Calculations on Ti3CrCo2 [P4/mmm] with r2SCAN + spin-orbit coupling yield a local orbital moment on Co for spin quantisation along the c axis of 0.036 μB and an orbital contribution to the Co magnetic moment with spins oriented along the a axis of 0.036 μB.
With r2SCAN + spin-orbit coupling, we obtain for orthorhombic YMg4Co [Pmma, no. 51] an orbital magnetic moment of cobalt with spins along the b axis of 0.065 μB, a local orbital moment on Y for spin quantisation along the c axis of 0.000 μB and a local orbital moment on Co for spin quantisation along the c axis of 0.077 μB.
Calculations on spinel manganese thiochromite [Fd-3m, no. 227] with r2SCAN + spin-orbit coupling yield an orbital contribution to the Cr magnetic moment with spins oriented along the a axis of -0.019 μB.
Calculations on tetragonal LaSc2Co [P4/mmm, no. 123] with r2SCAN + spin-orbit coupling yield a local orbital moment on Co for spin quantisation along the c axis of 0.043 μB, an orbital contribution to the La magnetic moment with spins oriented along the a axis of -0.002 μB and an orbital contribution to the Sc magnetic moment with spins oriented along the a axis of -0.004 μB.
Calculations on tetragonal Mo2CoRu [I4/mmm, no. 139] with r2SCAN + spin-orbit coupling yield a local orbital moment on Co for spin quantisation along the c axis of 0.064 μB, an orbital contribution to the Co magnetic moment with spins oriented along the a axis of 0.057 μB and an orbital contribution to the Ru magnetic moment with spins oriented along the a axis of 0.000 μB.
Calculations on cubic Mo3Co3N [Fd-3m, no. 227] with r2SCAN + spin-orbit coupling yield an orbital contribution to the Mo magnetic moment with spins oriented along the a axis of -0.004 μB.
With r2SCAN + spin-orbit coupling, we obtain for cubic La2Mn2O7 [Fd-3m, no. 227] an orbital contribution to the Mn magnetic moment with spins oriented along the a axis of -0.018 μB.
With r2SCAN + spin-orbit coupling, we obtain for antiperovskite Fe3SnC [Pm-3m, no. 221] a m_orb(Sn) for M ∥ [111] of -0.002 μB, a m_orb(Fe) for M ∥ [1 −1 0] of 0.050 μB and a m_orb(Sn) for M ∥ [1 −1 0] of 0.000 μB.
Calculations on monoclinic NiPd6Sb [C2/m, no. 12] with r2SCAN + spin-orbit coupling yield an orbital magnetic moment of nickel with spins along the b axis of 0.073 μB.
With r2SCAN + spin-orbit coupling, we obtain for orthorhombic WCrCoIr [Pmmm, no. 47] a local orbital moment on W for spin quantisation along the c axis of -0.030 μB, a local orbital moment on Cr for spin quantisation along the c axis of 0.016 μB, a local orbital moment on Ir for spin quantisation along the c axis of -0.009 μB and an orbital magnetic moment of chromium with spins along the b axis of -0.011 μB.
With r2SCAN + spin-orbit coupling, we obtain for cubic VMnCoGe [F-43m, no. 216] a local orbital moment on Co for spin quantisation along the c axis of 0.047 μB and an orbital contribution to the Co magnetic moment with spins oriented along the a axis of 0.043 μB.
Calculations on Co2NiSi2 [Pmma] with r2SCAN + spin-orbit coupling yield an orbital magnetic moment of nickel with spins along the b axis of 0.003 μB and an orbital contribution to the Ni magnetic moment with spins oriented along the a axis of -0.002 μB.